compound & symmetry & case & method & defect formation energy [eV] \\
\hline
Sb4Te2S & R-3m & neutral Sb-on-Te antisite, 28-atom cell, from the pure elements & PET-MAD-S 1.6+D3(BJ) (machine-learned potential) & 0.29 \\